First-principles data

[PET-OMat-S (machine-learned potential)] orthorhombic scandium yttrium nitride (ScYN2) (Pmm2): Hill shear modulus = 127.8 GPa, Young's modulus (Voigt–Reuss–Hill average) = 306.7 GPa, polycrystalline Poisson's ratio ν (Hill average) = 0.199, longitudinal wave speed c_L in a polycrystal = 8.168 km/s, isotropic aggregate V_S = 5.005 km/s, θ_D^el = 696.6 K
[r²SCAN] cubic Mg2GeSe4 (Fd-3m): Hill shear modulus = 29.29 GPa, Young's modulus (Voigt–Reuss–Hill average) = 75.89 GPa, C11 = 89.61 GPa, C12 = 48.07 GPa, C44 = 36.87 GPa, polycrystalline Poisson's ratio ν (Hill average) = 0.296
[PET-MAD-S 1.6 (machine-learned potential)] Ta4IrZn3 (Pmmm): Hill shear modulus = 57.60 GPa, Young's modulus (Voigt–Reuss–Hill average) = 156.1 GPa, polycrystalline Poisson's ratio ν (Hill average) = 0.354, longitudinal wave speed c_L in a polycrystal = 4.175 km/s, isotropic aggregate V_S = 1.982 km/s, θ_D^el = 264.9 K
[MACE-MPA-0 (machine-learned potential)] orthorhombic Co-Cu-Pt-Ni compound Co3CuPtNi3 (Fmmm): Hill shear modulus = 98.65 GPa, Young's modulus (Voigt–Reuss–Hill average) = 253.8 GPa, polycrystalline Poisson's ratio ν (Hill average) = 0.286, longitudinal wave speed c_L in a polycrystal = 5.536 km/s, isotropic aggregate V_S = 3.031 km/s, θ_D^el = 441.7 K
[r²SCAN] rock-salt barium sulfide (Fm-3m): Hill shear modulus = 25.92 GPa, Young's modulus (Voigt–Reuss–Hill average) = 65.12 GPa, C11 = 98.45 GPa, C12 = 17.61 GPa, C44 = 19.10 GPa
[PET-OMat-S (machine-learned potential)] tetragonal Cd-Y-Al compound CdY3Al2 (P4/mmm): Hill shear modulus = 30.34 GPa, Young's modulus (Voigt–Reuss–Hill average) = 78.03 GPa, C11 = 75.43 GPa, C12 = 51.65 GPa, C13 = 54.07 GPa, C33 = 76.07 GPa
[PBEsol] monoclinic ordered CuTa0.75Nb0.25O3 (C2): Hill shear modulus = 26.43 GPa, Young's modulus (Voigt–Reuss–Hill average) = 67.82 GPa, highest Gamma-point phonon wavenumber of the calculated cell = 902.0 cm-1, formation energy referenced to the C2/m phases of CuNbO3 and CuTaO3 = 1.119 meV/atom, polycrystalline Poisson's ratio ν (Hill average) = 0.283, longitudinal wave speed c_L in a polycrystal = 3.664 km/s
[PET-OMat-S (machine-learned potential)] tetragonal lanthanum zinc nitride (La3ZnN) (P4/mmm): Hill shear modulus = 30.16 GPa, Young's modulus (Voigt–Reuss–Hill average) = 76.12 GPa, C11 = 86.86 GPa, C12 = 42.26 GPa, C13 = 29.23 GPa, C33 = 104.2 GPa
[MACE-MPA-0 (machine-learned potential)] ZrTiMn2Co2Ga2 (P-4m2), 1 + 1 superlattice: Hill shear modulus = 70.40 GPa, Young's modulus (Voigt–Reuss–Hill average) = 180.7 GPa, polycrystalline Poisson's ratio ν (Hill average) = 0.283, longitudinal wave speed c_L in a polycrystal = 5.494 km/s, isotropic aggregate V_S = 3.021 km/s, θ_D^el = 419.8 K
[PET-MAD-S 1.6+D3(BJ) (machine-learned potential)] GaBN2 (P-6m2): Hill shear modulus = 19.99 GPa, Young's modulus (Voigt–Reuss–Hill average) = 55.94 GPa, C11 = 390.2 GPa, C12 = 353.7 GPa, C13 = 2.73 GPa, C33 = 17.36 GPa
[PET-OMAD-S (machine-learned potential)] tetragonal Mg-Ta-Ni compound MgTaNi2 (P4/mmm): Hill shear modulus = 49.58 GPa, Young's modulus (Voigt–Reuss–Hill average) = 128.4 GPa, C11 = 156.7 GPa, C12 = 114.3 GPa, C13 = 61.37 GPa, C33 = 160.9 GPa
[PBEsol] Sr3Au2Mg2P4 (P-3m1): Hill shear modulus = 42.50 GPa, Young's modulus (Voigt–Reuss–Hill average) = 104.9 GPa, C11 = 141.6 GPa, C12 = 48.95 GPa, C13 = 32.40 GPa, C33 = 96.29 GPa